When I4/mcm V5Si3(110) on Fm-3m Rh(111) is calculated with r²SCAN+rVV10, the work of separation is 5.77 J/m^2, the minimum interfacial distance is 2.39 Å and the work function of the film minus that of the substrate is -1.09 eV.

When Pm-3m FeNi3(100) on I41/a ZrGeO4(001) is calculated with r²SCAN+rVV10 (remark: this method failed a lab check: work of separation), the work of separation is 1.64 J/m^2.

We ran r²SCAN+rVV10 on Im-3 IrP3(100) on Fd-3m Si(100) and found that its work of separation is 2.33 J/m^2, its minimum interfacial distance is 2.28 Å and its interface dipole Δ is 0.476 eV.

When I4/mmm Na4OI2(001) on P213 FeSi(100) is calculated with r²SCAN+rVV10, the work of separation is 0.80 J/m^2, the minimum interfacial distance is 2.66 Å and the interface dipole Δ is -1.09 eV.